Computed values

BaSrLaSc₂AlO₈ (Pc) | r2SCAN | cell volume V: 388.9 Å³ | number of formula units Z: 2
In5As2Sb3 (Cm) | PBEsol | volume of the conventional unit cell (20 atoms): 639.3 Å³
MgSnBi₂ (Pmmn) | PBEsol | conventional cell volume (Z = 2): 226.6 Å³
ErFeAl (Amm2) | PBE | unit cell volume: 423.8 Å³ | number of atoms in the cell: 24 | volume per atom: 17.66 Å³
ordered Sn₀.₂₅Ge₀.₇₅ (Cm) | MACE-MPA-0 (machine-learned potential) | conventional cell volume: 627.1 Å³ | number of atoms in the cell: 24
CaRuSb₂Te₆ (C2/m) | r2SCAN | volume of the conventional unit cell: 638.8 Å³ | number of atoms in the cell: 20
Fe6RhP (I4/mmm) | r2SCAN | unit cell volume (16 atoms): 197.1 Å³
Pt₃AuBi₂Sn₂ (P3m1) | PBE | volume of the unit cell (8 atoms): 184.5 Å³
PdTeBr₈ (C2/m) | r²SCAN+rVV10 | conventional cell volume (Z = 4): 1247 Å³ | volume per atom: 31.17 Å³
alpha-SnO | PBE+D3(BJ) | volume of the conventional unit cell (4 atoms): 69.90 Å³ | volume per atom: 17.48 Å³
Mn₃PtP (P-4m2) | PBEsol | volume of the conventional unit cell (5 atoms): 77.36 Å³
MgSc₃Cu₂ (P4/mmm) | HSE06 | unit-cell volume: 117.1 Å³ | number of formula units Z: 1
Cu5SeS4 (R-3m) | r²SCAN+rVV10 | conventional cell volume (hexagonal axes): 1047 Å³ | number of atoms in the cell: 60
Mg₂Ge₂P₃As (C2) | r2SCAN | unit cell volume: 362.7 Å³ | number of formula units Z: 2 | volume per atom: 22.67 Å³
Ni₂PdSe₄ (Cmmm) | HISS | unit-cell volume (14 atoms): 248.0 Å³
Y₂PdAg (P4/mmm) | PBEsol | conventional cell volume: 87.50 Å³ | number of formula units Z: 1 | volume per atom: 21.88 Å³